DFT results

| formula | symmetry | measured | theory | net magnetization [Bohr magnetons per atom] |
|---|---|---|---|---|
| ordered ThSbTe<sub>0.5</sub>Se<sub>0.5</sub> | P4mm | - | r2SCAN+rVV10 | 0.00 |
| HfRe | Pm-3m | - | r2SCAN | 0.00 |
| Li<sub>5</sub>Sb<sub>4</sub> | C2/m | - | r2SCAN+rVV10 | 0.00 |
| orthorhombic FeCeO<sub>3</sub> | - | - | HSE06 | 0.00 |
| Cu<sub>4</sub>Li<sub>9</sub>Cl<sub>7</sub> | P4/mmm | - | optB86b-vdW | 0.00 |
| Cd<sub>2</sub>CsSb<sub>2</sub> | I4/mmm | - | r2SCAN+rVV10 | 0.00 |
| PtNiF<sub>6</sub> | R-3 | saturation moment per atom 0.136 μB (LiSbF6 type, 4.2 K, magnetization vs 1/H) | r2SCAN+U | 0.25 |
| Be<sub>4</sub>CuLi | F-43m | - | r2SCAN | 0.00 |